DFT results

TlAgZnTe2 [I-4m2] / r2SCAN+rVV10 / formation enthalpy: -0.28 eV/atom
TaNbSi2C4 [P-42m] / GGA-PBEsol / mean atomic volume: 12.2 Å^3/atom
NaSn [P4/mmm], at the lattice parameters of NaBi / WC / average v_F: 9.755 10⁵ m/s
AgNO3 [R3m], wavelength: 800 / at 800 nm, r2SCAN carried to HSE06's gap by Miller's rule / maximum phase-matched effective nonlinear coefficient at 800 nm: 6.65 pm/V / phase-matched figure of merit d_eff²/n³ at 800 nm: 6.94 pm²/V² / d_powder at 800 nm: 5.38 pm/V / max. d_SHG (all polarizations parallel, λ = 800 nm): 8.05 pm/V